{"formula": "rubidium zinc bromide (Rb2ZnBr4)", "sg": "P2_1/m, #11", "xc": "r2SCAN+rVV10", "volume of the conventional unit cell (Z = 2) [Å³]": 475.0, "volume per atom [Å³]": 33.93}
{"formula": "CoSbF6", "sg": "P-1, #2", "xc": "r2SCAN+U+rVV10", "unit cell volume (64 atoms) [Å³]": 878.7, "volume per atom [Å³]": 13.73}